DFT results

Y4AlBi5 (I4/m); r2SCAN meta-GGA; cell volume (20 atoms) 616.8 Å³
Cd3In2O6 (R3m); SevenNet-l3i5 (machine-learned potential); cell volume (hexagonal axes, Z = 3) 514.7 Å³; volume per atom 15.60 Å³
Na2MgPd2 (I4/mmm); r2SCAN meta-GGA; cell volume (Z = 2) 202.2 Å³; volume per atom 20.22 Å³
Te2Se (R3m); r²SCAN+rVV10; cell volume (hexagonal axes, 9 atoms) 279.1 Å³
Ga7PSb6 (I-4m2); DFT-LDA; cell volume (28 atoms) 742.9 Å³
alpha-Ti (P63/mmc); DFT-LDA; cell volume 32.25 Å³; number of atoms in the cell 2; volume per atom 16.12 Å³
PdCrCl6 (P2/c); r²SCAN+U; cell volume 386.6 Å³; number of formula units Z 2
RbCuMnCl5 (C2/c); r²SCAN+U+rVV10; cell volume 812.8 Å³; number of formula units Z 4
Ba3Sr2Mn5O14 (P-3m1); PBE+U; cell volume (Z = 1) 343.2 Å³
K2PdS2 (Pbam); PET-OMAD-S (machine-learned potential); cell volume 238.6 Å³; number of atoms in the cell 10
PdPtZn2 (P4/mmm); r2SCAN meta-GGA; cell volume (4 atoms) 56.12 Å³
Mg2Sc2Ti (I4/mmm); DFT (PBEsol); cell volume 214.2 Å³; number of formula units Z 2